Calculated properties

Within r²SCAN, CdBeSi₂As₄ (space group I-4) (T/K = 600) is found to have a frequency at 50% cumulative lattice thermal conductivity for 100 nm grains of 62 1/cm and a frequency at 90% cumulative lattice thermal conductivity for 100 nm grains of 156 1/cm.
InAl₄P₃Bi₂ (space group R3m) was studied in GGA-PBEsol, where its minimum optical phonon frequency ω_min at the Γ point (imaginary modes negative) equals 26.28 1/cm, its average κ_L at 300 K equals 8.543 W/m·K, its lattice thermal conductivity κ_⊥ (normal to c) at 300 K equals 11.14 W/m·K and its lattice thermal conductivity (κ_xx + κ_yy + κ_zz)/3 at 300 K with one isotope per element equals 8.546 W/m·K.
Ba3Zn2As4 (space group C2/m) was studied in r2SCAN+SOC (remark: The undoped crystal's own electrons and holes change the coefficient by 10 μV/K or more up to 10²⁰ per cm³ at 300 K, up to 10²⁰ at 600 K and up to 10²⁰ at 900 K, and the second set's often at heavier doping and lower temperature too. Those values, of which some even have their sign reversed, hang on the overlap, and on giving electrons and holes the same relaxation time. r2SCAN can close a real gap. HSE06 gives these bands no gap), where its undoped electrical conductivity over relaxation time along the best-conducting direction at 300 K equals 20 ×10¹⁸ per Ω m s, its undoped electrical conductivity over relaxation time along the best-conducting direction at 600 K equals 26 ×10¹⁸ per Ω m s, its undoped electrical conductivity over relaxation time along the best-conducting direction at 900 K equals 32 ×10¹⁸ per Ω m s, its undoped electrical conductivity normalised by relaxation time τ (second principal axis, 300 K) equals 17 ×10¹⁸ per Ω m s, its undoped electrical conductivity normalised by relaxation time τ (second principal axis, 600 K) equals 23 ×10¹⁸ per Ω m s and its undoped electrical conductivity normalised by relaxation time τ (second principal axis, 900 K) equals 27 ×10¹⁸ per Ω m s.
Rb4AuOI (space group Cmcm) was studied in r2SCAN+rVV10, where its energy above hull (E_hull) equals 35 meV/atom, its cohesive energy per atom equals 2.67 eV/atom, its ρ equals 4.33 g/cm^3 and its heat of formation with spin-orbit effects included equals -1.013 eV/atom.
Within r²SCAN, AgIr₃La₂As₄ (space group P-4m2) is found to have a calculated electronic band gap of 0.00 eV.
Zr₂HfN₃ (space group Immm) was studied in r²SCAN, where its magnitude of the Zr quadrupole coupling constant equals 6.57 MHz and its highest Zr NQR frequency equals 1.92 MHz.
Dy6H (space group P-31m) was studied in r²SCAN, where its ρ equals 8.47 g/cm^3 and its density of states at the Fermi level equals 0.924 per eV per atom.
Nb₃IrTe₆ (space group P6₃22) was studied in r²SCAN, where its calculated E_g (with SOC) equals 0.00 eV.
the WHfMn₂O₈(010) surface (space group Cmmm) (2 O termination above Mn₂HfWO₄, from the bulk band edges) was studied in r2SCAN+U, where its valence band maximum below the vacuum level equals 6.95 eV.
Within r²SCAN, the AgY₂S(10-14) surface (space group R-3m) is found to have a work function φ of 3.28 eV.
Within r2SCAN+U, manganese orthovanadate (Mn₃V₂O₈) (space group Cmce) is found to have a specific heat c at T = 300 K of 0.633 J/(g K).
Within r2SCAN+rVV10, C₁₅H₇N₃S₂ (space group P2₁/m) is found to have an average volume of carbon atoms by Bader partitioning of 10.6 Å³, an average volume of hydrogen atoms by Bader partitioning of 6.8 Å³, an average volume of nitrogen atoms by Bader partitioning of 22.4 Å³ and an average volume of sulfur atoms by Bader partitioning of 22.8 Å³.